Simulation summary

With MACE-MPA-0 (machine-learned potential), we obtain for VLiI2F (space group P2/m, monoclinic) a cell volume of 134.8 Å³ and a number of atoms in the cell of 5.
Calculations on Sr2OTe (space group P4/nmm) with DFT (r2SCAN) yield a cell volume (Z = 2) of 219.0 Å³.
Calculations on 6R-TaS2 (space group R3m, rhombohedral) with r2SCAN+D3(BJ) yield a cell volume (hexagonal axes, 18 atoms) of 346.2 Å³ and a volume per atom of 19.24 Å³.
With DFT (r2SCAN), we obtain for LaTaNbAu2 (space group I-4m2, tetragonal) (remark: doubtful) a cell volume (Z = 2) of 218.9 Å³.
With MACE-MPA-0 (machine-learned potential), we obtain for PbSnSb2 (space group R3m, rhombohedral) a cell volume (hexagonal axes, Z = 3) of 386.5 Å³ and a volume per atom of 32.21 Å³.
Calculations on YZr2 (space group R-3m, rhombohedral) with DFT-PBEsol yield a cell volume (hexagonal axes) of 222.8 Å³ and a number of atoms in the cell of 9.
With hybrid DFT (HSE06), we obtain for CdHe2TiF6 (space group Fm-3m, cubic) a cell volume (40 atoms) of 552.5 Å³ and a volume per atom of 13.81 Å³.
Calculations on YTi3 (space group P63/mmc, hexagonal) with AM05 yield a cell volume (Z = 2) of 159.9 Å³.